Calculations on monoclinic RaTeSe2 (No. 6) with r2SCAN+rVV10 yield an average Bader charge of Ra of 1.52 e, an average Bader charge of Te of 0.22 e and an average Bader charge of Se of -0.87 e. With r2SCAN, we obtain for monoclinic La4RuPd (No. 15) an average Bader charge of La of 0.90 e, an average Bader charge of Ru of -1.66 e and an average Bader charge of Pd of -1.93 e. With r2SCAN, we obtain for orthorhombic CuAgZn (No. 44) an average Bader charge of Cu of -0.05 e, an average Bader charge of Ag of -0.20 e and an average Bader charge of Zn of 0.25 e. With r2SCAN, we obtain for LiNbO3 (R3m) an average Bader charge of Li of 0.92 e, an average Bader charge of Nb of 2.87 e and an average Bader charge of O of -1.27 e. With r2SCAN+U, we obtain for Mg30CoVO32 (P4/mmm) an average Bader charge of Mg of 1.74 e, an average Bader charge of Co of 1.32 e, an average Bader charge of V of 1.44 e and an average Bader charge of O of -1.72 e. Calculations on orthorhombic magnesium chromate (No. 63) with r2SCAN yield an average Bader charge of Mg of 1.78 e, an average Bader charge of Cr of 2.22 e and an average Bader charge of O of -1.00 e. With r2SCAN, we obtain for orthorhombic Sr2NiH6 (No. 64) an average Bader charge of Sr of 1.50 e, an average Bader charge of Ni of 0.19 e and an average Bader charge of H of -0.53 e. Calculations on monoclinic RbAgPbCl4 (No. 11) with r2SCAN+rVV10 yield an average Bader charge of Rb of 0.88 e, an average Bader charge of Ag of 0.52 e, an average Bader charge of Pb of 1.31 e and an average Bader charge of Cl of -0.68 e.